Simulation summary

compound  space group  system  functional  result
Co₄Ir₃  Immm  -  r2SCAN meta-GGA  N_3d(EF) of Co in states/(eV·Co atom) 1.20; N_5d(EF) of Ir in states/(eV·Ir atom) 0.83
Ga₂TeS₂  Cc  at 300 K  r²SCAN+rVV10  cubic force at classical thermal amplitudes (% of harmonic) 18; percentage of the inverse lifetime of heat-carrying phonons due to four-phonon collisions 16; percentage of lattice thermal conductivity from wave-like tunnelling 2
CoTiF6  R-3  -  r²SCAN+U  calculated band gap Eg 3.04 eV
C₁₆H₁₈N₄Na₂O₁₂V₂  P-1  -  r²SCAN+rVV10  stiffness coefficient c44 8.5 GPa; stiffness coefficient c55 7.1 GPa; stiffness coefficient c66 17.1 GPa; stiffness coefficient c14 1.3 GPa; stiffness coefficient c15 0.1 GPa; stiffness coefficient c16 1.1 GPa
Mn₂CoAl  F-43m  Ag incorporated on the Mn sublattice (next to 4 Al and 4 Mn), 6.25% Ag  PBEsol+DMFT  largest persistent d-electron local moment in the paramagnet 3.317 Bohr magnetons; maximum short-time (τ = 0) d-shell moment 3.530 Bohr magnetons
rock-salt TiC  Fm-3m  -  PBEsol+DMFT  largest persistent d-electron local moment in the paramagnet 0.000 Bohr magnetons; maximum short-time (τ = 0) d-shell moment 1.484 Bohr magnetons; m*/m_band 1.038
GaAl₄As₅  Cmc2₁  temperature: 300, mass of: Ga, mass: 27.0  Boltzmann equation in r²SCAN+rVV10, with Ga's mass set to 27  average lattice thermal conductivity at 300 K (BTE, r2SCAN) with the atomic mass of one element changed 63.21 W/(m K); maximum directional κL at 300 K from the r2SCAN phonon Boltzmann transport equation with one element's mass modified 67.65 W/(m K); r2SCAN BTE phonon thermal conductivity κph in the direction of poorest heat conduction at 300 K, with one element assigned a different mass 55.07 W/(m K); κ_lat anisotropy ratio (max/min) at 300 K from the r2SCAN phonon BTE with mass substitution on a single element 1.23; mean phonon thermal conductivity of the isotopically pure crystal at 300 K from the Boltzmann transport equation in r2SCAN, with the mass of one element altered 63.35 W/(m K); mean phonon Γ/ω at 300 K (r2SCAN BTE, atomic mass of one species altered) 0.28 %
La₂Pd₂PAsO₂  P4mm  -  r2SCAN meta-GGA  volume 18.3 Å³/atom
ErWC₂  Pnma  -  r2SCAN meta-GGA  average interband contribution to Im(ε) in the 800–2500 nm range 25
LaCuW2O8  P-1  holes  HSE06+SOC  Seebeck coefficient α for a doping density of 1e+18/cm³ at 900 K 770 μV K⁻¹; Seebeck coefficient α for a doping density of 1e+19/cm³ at 900 K 572 μV K⁻¹; Seebeck coefficient α for a doping density of 1e+20/cm³ at 900 K 373 μV K⁻¹; Seebeck coefficient α for a doping density of 1e+21/cm³ at 900 K 173 μV K⁻¹
BaLaAg2  P4/mmm  -  r2SCAN meta-GGA  shear modulus of elasticity 13.8 GPa; Young's modulus 36.6 GPa; Poisson coefficient 0.33; D_calc 6.62 g cm⁻³; bulk modulus B 35.7 GPa; universal anisotropy 0.22
Cs₃Rb₄KF₈  R-3m  -  r2SCAN meta-GGA  calculated band gap Eg 6.17 eV
KPtF₆ (potassium hexafluoroplatinate(V))  R-3m  -  r2SCAN meta-GGA  E_coh with spin-orbit coupling 3.38 eV atom⁻¹
Ta₄Pt₅Sn₅  I-4  -  r2SCAN meta-GGA  density of states effective mass for electrons 2.1 m₀; effective conduction band density of states (300 K) 7.5e+19 per cm³; energy separation to the next conduction band 0.02 eV; mh* 1.5 m₀; DOS effective mass m*_DOS (holes) 4.3 m₀; NV (300 K) 2.2e+20 per cm³
C₁₂H₁₂N₆O₈  P2₁/c  -  r²SCAN+rVV10  2p-projected electron count per C site in the occupied bands 2.3; DOS-weighted average of E − E_VBM over occupied C 2p states -6.01 eV; 1s-projected electron count per H site in the occupied bands 0.6; DOS-weighted average of E − E_VBM over occupied H 1s states -6.57 eV; 2p-projected electron count per O site in the occupied bands 4.6; DOS-weighted average of E − E_VBM over occupied O 2p states -3.07 eV
SrMgCu₁₀  Pmmm  -  r2SCAN meta-GGA  bulk modulus B0 105 GPa